At the HSEsol level, monoclinic cadmium mercury selenide Cd2HgSe3 (Cc, monoclinic) (biaxially strained by -0.75% in the (001) plane) shows an atomic volume of 28 Å^3/atom.
At the r²SCAN level, tetragonal lanthanum magnesium tin germanide LaMg2SnGe (I4mm, tetragonal) shows a ΔH_f of -0.6 eV per atom.
At the PET-OMat-S (machine-learned potential) level, orthorhombic silver copper tin sulfide Ag2CuSnS4 (Fmm2, orthorhombic) shows a bulk modulus B of 59 GPa.
At the r2SCAN+rVV10 with HSE06 band edges level, S on O's site in Sn2O3 (R-3) (in the growth that favours it most) shows a defect formation energy at mid-gap of 0.57 eV.
According to r²SCAN, tetragonal Zr4RhIr intermetallic (I422, tetragonal) has an electronic density of states N(E_F) with SO coupling of 1.14 per eV per atom and a cohesive energy per atom with spin-orbit coupling (SOC) of 6.33 eV per atom.
At the r2SCAN+rVV10 level, trigonal cesium terbium cadmium chloride CsTbCdCl6 (P312, trigonal) shows a splitting of the top two valence bands of 0.00 eV.
At the r2SCAN+rVV10 with HSE06 band edges level, rhombohedral GaF3(10-11) covered by orthorhombic RuP2(010) shows an E_v(film) - E_v(substrate) of 4.34 eV and an E_c(film) - E_c(substrate) of -2.38 eV.
According to HSE06, tetragonal lutetium vanadium bismuth oxide Lu2VBiO8 (I-4, tetragonal) (remark: doubtful: the cell and its end members may not have kept one structure) has an enthalpy of mixing ΔH_mix from the I41/a end members LuVO4 and LuBiO4 of 22.71 meV atom⁻¹.
According to HSE06, trigonal Na3ScGe2Se6 (P-31c, trigonal) has a theoretical bandgap of 2.7 eV.
According to r²SCAN, amorphous Co55Fe35B10 (remark: a learned potential made the glass) has a mass density (ρ) of 8.15 g/cm³.
According to r2SCAN, for the best-conducting or the mean polarisation, hexagonal Mg7Ga3 intermetallic (P63mc, hexagonal) has a lowest plasmon energy for the most conductive or the average polarisation of 12.32 eV.
According to r2SCAN+rVV10, BaSr2As6 (Cmmm) has a real part of the dielectric function at 633 nm of -1.2 and an imaginary part of the dielectric function at 633 nm of 7.8.
According to r2SCAN+rVV10, monoclinic CrSbS4 (C2/m, monoclinic) has an E_hull of 19 meV atom⁻¹, a cohesive energy per atom of 3.72 eV per atom, a calculated density of 3.98 g/cm³ and a ΔE_f with SOC of -0.569 eV per atom.
At the r²SCAN level, MgPb4S5 (R-3m) shows a direction-averaged hole mass m_h (harmonic mean) of 0.193 m_e.
At the PBEsol level, orthorhombic Mg4Bi2AsPO12 (Amm2, orthorhombic) shows an effective mass of electrons of 0.78 m_e.
According to r²SCAN, SrEuTcH6 (F-43m) has a N_V (300 K) of 1.6e+21 cm^-3, an energy separation to the next valence band of the same spin of 0.00 eV and an absolute VBM↑–VBM↓ separation of 0.61 eV.
At the PBEsol level, Cd3Mg4SSe6 (Cm) (remark: doubtful) shows a direction-averaged hole mass m_h (harmonic mean) of 0.402 m_e.
At the r²SCAN level, Sr3PdIrO6 (C2/c) shows an electron effective mass at 25° from [10−1] of 14 m_e, a b-axis electron effective mass of 28 m_e and an electron effective mass at 6° from [101] of 31 m_e.
At the r²SCAN level, Cd2In3Sn3O12 (I212121) shows a rigidity modulus of 59 GPa and an elastic modulus of 158 GPa.
According to GW (G0W0@r2SCAN), tetragonal barium strontium tin oxide BaSr3Sn4O12 (P4/mmm, tetragonal) has a theoretical bandgap of 3.3 eV.
At the r²SCAN level, CaScCu2Si2 (P-3m1) shows a ρλ product along the least favorable axis of 22.1 ×10⁻¹⁶ Ω m².
According to LAK, cubic sodium calcium cobalt hydride NaCaCoH6 (F-43m, cubic) has an effective mass of electrons of 0.77 m_e.
At the r²SCAN level, orthorhombic Sc4PSe3 (Cmmm, orthorhombic) shows a ρλ product along the least favorable axis of 23.1 ×10⁻¹⁶ Ω m².
At the HSE06 level, the thortveitite-type Sc2Ge2O7(110) surface (outermost layer 2 O, subsurface Sc, from the bulk band edges) shows a surface ionization potential (IP) of 8.8 eV.
According to r²SCAN, hexagonal ZrNi2Al3 intermetallic (P6/mmm, hexagonal) has a ΔH_f of -0.6 eV per atom.
According to PBEsol+DMFT at 600 K, monoclinic lithium tantalum nitride Li2Ta3N5 (C2/m, monoclinic) has a percentage of magnetic-ion-derived states at the poorer edge of the DMFT gap E_g, reported as 0 if E_g is zero or set by a wide band of 0.00 %.
According to r2SCAN+D3(BJ)-ATM, cubic K3TeH (Pm-3m, cubic) has a theoretical largest E_g near the Fermi energy of 3.531 eV and a theoretical ε(lowest unoccupied) − ε(highest occupied) of 3.531 eV.
At the r²SCAN level, rhombohedral sodium lithium uranium sulfide Na3LiU3S8 (R-3m, rhombohedral) shows an E_hull of 44 meV atom⁻¹, a cohesive energy per atom of 4.68 eV per atom, a calculated density of 4.82 g/cm³ and a ΔE_f with SOC of -1.692 eV per atom.
According to r²SCAN, Fe2Co4NiBe (P4/mmm) has a rigidity modulus of 104 GPa and an elastic modulus of 266 GPa.
According to r2SCAN + spin-orbit coupling, C20H20MnN6O10 (P-1) has a spin-only magnetisation of 0.11 T.
At the r2SCAN+rVV10 level, KCNTe (Pbcm) shows a theoretical smallest valence-to-conduction band gap at the same k-point of 3.078 eV.
At the HSEsol level, NbRu2Zn (Fm-3m) (on the lattice of WRu2Zn) shows a density of states N(E) averaged over approximately E_F ± 0.2 eV of 0.604 states/eV per atom, a Fermi-surface average of v_F of 4.724 10⁵ m/s, a shear modulus (VRH average) of 113.4 GPa, a Hill-averaged Young's modulus of 301.7 GPa, an elastic constant C11 of 410.6 GPa and an elastic constant C12 of 238.3 GPa.